First-principles data

Crystal & Space group & Theory & Result \\
\hline
PtNi & Pmmn, orthorhombic & SevenNet-l3i5 (machine-learned potential) & volume of the unit cell 53.25 Å³; number of formula units Z 2 \\
InAlGa2O6 & R3 & MACE-MPA-0+D3(BJ) (machine-learned potential) & unit cell volume (hexagonal axes, 30 atoms) 306.4 Å³; volume per atom 10.21 Å³ \\
Be(BF4)F & P212121, orthorhombic & r2SCAN & cell volume V (28 atoms) 379.1 Å³; volume per atom 13.54 Å³ \\
LaSnN & P4/nmm & MACE-MPA-0 (machine-learned potential) & unit cell volume (6 atoms) 171.3 Å³; volume per atom 28.55 Å³ \\
LiCdBSe3 & Cc & r²SCAN+rVV10 & unit cell volume 519.8 Å³; number of atoms in the cell 24 \\
MgIn2TeSe3 & R3m, rhombohedral & r2SCAN & volume of the conventional unit cell (hexagonal axes) 617.8 Å³; number of atoms in the cell 21 \\
Al5PSb4 & Imm2, orthorhombic & PET-MAD-S 1.6 (machine-learned potential) & unit-cell volume (20 atoms) 549.6 Å³ \\
zinc-blende ZnTe & - & AM05 & cell volume V 225.2 Å³; number of formula units Z 4 \\